Calculated properties

crystal & space group & functional & isochoric heat capacity (50 K) [J/(mol K)] & isochoric heat capacity (100 K) [J/(mol K)] & isochoric heat capacity (200 K) [J/(mol K)] & isochoric heat capacity (298 K) [J/(mol K)] & isochoric heat capacity (600 K) [J/(mol K)] & isochoric heat capacity (1000 K) [J/(mol K)] & expt. \\
\hline
Sr4CaF10 & I4/m & r²SCAN & 56 & 177 & 298 & 336 & 364 & 370 & - \\
Na2Mg2P3O9N & P213 & r²SCAN & 37 & 109 & 216 & 279 & 367 & 401 & - \\
Mn$_{2}$InCr$_{3}$Se$_{8}$ & R-3m & r²SCAN & 99 & 223 & 307 & 329 & 344 & 347 & - \\
LaCo$_{2}$As$_{2}$ & I4/mmm & r²SCAN & 36.0 & 79.0 & 109.0 & 117.5 & 123.0 & 124.0 & - \\
high-temperature La$_{2}$WO$_{6}$ & - & r²SCAN & 37.8 & 85.5 & 145.8 & 177.3 & 209.7 & 218.7 & - \\
TiRuIrGa & F-43m & r²SCAN & 18.0 & 54.4 & 84.0 & 92.0 & 97.6 & 99.2 & - \\
Cu2Ga2Te3S & C2 & r2SCAN+rVV10 & 72.8 & 135.2 & 177.6 & 188.8 & 196.8 & 198.4 & - \\
Co$_{5}$SbO$_{8}$ & C2/c & r2SCAN+U & 31 & 102 & 213 & 270 & 326 & 340 & - \\
alpha-germanium (Ge) & - & r²SCAN & 6.3 & 14.0 & 21.0 & 23.0 & 24.4 & 24.8 & heat capacity = 22.5 J/(mol K) (diamond, 300 K) \\
Ba$_{2}$BiTaO$_{6}$ & R-3 & r²SCAN & 72 & 129 & 188 & 214 & 239 & 245 & - \\
AgCuNiF$_{6}$ & P-31c & r2SCAN+U & 40.5 & 96.3 & 166.5 & 193.5 & 216.0 & 221.4 & - \\
BiNiIn$_{2}$O$_{6}$ & R3 & r2SCAN+U & 36 & 94 & 172 & 207 & 237 & 245 & - \\
calcium zinc oxysulfide (CaZnOS) & Pnma & r²SCAN & 16.8 & 44.8 & 74.8 & 86.4 & 96.0 & 98.4 & - \\
FrK4H5 & C2/m & r2SCAN+rVV10 & 78 & 113 & 157 & 190 & 230 & 242 & - \\
RbVSe$_{2}$ & Fddd & r2SCAN+rVV10 & 48.0 & 71.2 & 88.8 & 94.4 & 98.4 & 99.2 & - \\
PbZnF$_{6}$ & R-3 & r²SCAN & 43.2 & 95.2 & 149.6 & 172.0 & 192.0 & 196.8 & - \\
HgBeTe2 & Cm, No. 8 & r2SCAN+rVV10 & 42.8 & 65.6 & 84.0 & 91.2 & 97.6 & 98.8 & - \\
monosodium cyanamide (NaCN2H) & Pbcm & r²SCAN & 16.0 & 42.0 & 66.5 & 78.5 & 97.0 & 108.0 & - \\
BiIn2Se4I & Pnma & r2SCAN+rVV10 & 96.8 & 155.2 & 185.6 & 192.8 & 197.6 & 199.2 & - \\
V$_{7}$S$_{8}$ & P-1 & r²SCAN & 44 & 158 & 286 & 330 & 363 & 370 & - \\
Ca$_{6}$ZrSe$_{8}$ & Fm-3m & r2SCAN+rVV10 & 112 & 250 & 334 & 356 & 369 & 372 & - \\
InGeIrO$_{6}$ & P-31c & r²SCAN & 21.6 & 61.2 & 126.0 & 164.7 & 206.1 & 217.8 & - \\
Ni$_{2}$MnGa & I4/mmm & r²SCAN & 18.0 & 55.6 & 84.8 & 92.4 & 98.0 & 99.2 & - \\
Sr$_{4}$Mn$_{3}$O$_{10}$ & Cmce & r2SCAN+U & 60 & 148 & 269 & 332 & 396 & 413 & - \\